Simulation summary

r²SCAN gives AuSiP (R3m) a largest shear thickness coupling k2 of 0.2 %, a largest clamped film e31f of 0.12 C/m² and a largest harvesting figure of 0.12 GPa. r²SCAN gives PtGaTaO6 (P4_2nm) a largest shear thickness coupling k2 of 0.1 %, a largest clamped film e31f of 0.18 C/m² and a largest harvesting figure of 0.22 GPa. r2SCAN+U and HSE06 predicts that Zn2MnF6 (R3) has a largest shear thickness coupling k2 of 2.0 %, a largest clamped film e31f of 0.31 C/m² and a largest harvesting figure of 1.8 GPa. r²SCAN predicts that KBePO4 (Pna2_1) has a largest shear thickness coupling k2 of 2.6 %, a largest clamped film e31f of 0.33 C/m² and a largest harvesting figure of 2.0 GPa. r²SCAN predicts that Li4TaNb3O12 (R3) has a largest shear thickness coupling k2 of 47.4 %, a largest clamped film e31f of 4.32 C/m² and a largest harvesting figure of 44.1 GPa. r2SCAN+U and HSE06 predicts that Sr3Cr2HfO9 (C2) has a largest shear thickness coupling k2 of 0.8 %, a largest clamped film e31f of 0.51 C/m² and a largest harvesting figure of 0.89 GPa. r²SCAN predicts that FeGe4P4 (P1) has a largest shear thickness coupling k2 of 0.2 %, a largest clamped film e31f of 0.24 C/m² and a largest harvesting figure of 0.31 GPa. r²SCAN predicts that Ag2BeSiS4 (I-4) has a largest shear thickness coupling k2 of 5.3 %, a largest clamped film e31f of 0.36 C/m² and a largest harvesting figure of 1.8 GPa. r²SCAN predicts that CuAu-ordered GaAlN2 (P-4m2) has a largest shear thickness coupling k2 of 1.4 %, a largest clamped film e31f of 0.46 C/m² and a largest harvesting figure of 2.6 GPa. r2SCAN+U gives CoAl3O6 (R3) a largest shear thickness coupling k2 of 0.5 %, a largest clamped film e31f of 0.28 C/m² and a largest harvesting figure of 0.85 GPa. r2SCAN+rVV10 and HSE06 predicts that C4H6CuO5 (Pmn2_1) has a largest shear thickness coupling k2 of 4.6 %, a largest clamped film e31f of 0.11 C/m² and a largest harvesting figure of 0.34 GPa. r²SCAN gives Aurivillius-phase CaBi2Ta2O9 (Cmc2_1) a largest shear thickness coupling k2 of 26.2 %, a largest clamped film e31f of 2.32 C/m² and a largest harvesting figure of 9.3 GPa. r²SCAN gives YScO2(O2) (Cm) a largest shear thickness coupling k2 of 4.2 %, a largest clamped film e31f of 0.85 C/m² and a largest harvesting figure of 6.0 GPa. r²SCAN gives CuPt-ordered InGaP2 (R3m) a largest shear thickness coupling k2 of 0.1 %, a largest clamped film e31f of 0.11 C/m² and a largest harvesting figure of 0.1 GPa. r2SCAN+rVV10 and r2SCAN gives CaGeTe2 (Pm) a largest shear thickness coupling k2 of 11.3 %, a largest clamped film e31f of 1.05 C/m² and a largest harvesting figure of 4.1 GPa. r²SCAN predicts that Pb4Zr3TiO12 (Cm) has a largest shear thickness coupling k2 of 55.3 %, a largest clamped film e31f of 6.29 C/m² and a largest harvesting figure of 54.0 GPa.